Calculated properties

Within Boltzmann equation in r2SCAN+U, CaTa4VO12 [P1] is found to have a share of the lattice thermal conductivity that is tunnelling between modes in r2SCAN+U at 300 K of 15.3 % and a mean width of the phonons, as a share of their frequency, in r2SCAN+U at 300 K of 2.9 %.